1. monoclinic TlPdSe(100) slab [No. 12]: r2SCAN C adsorption energy (r2SCAN) 5.404 eV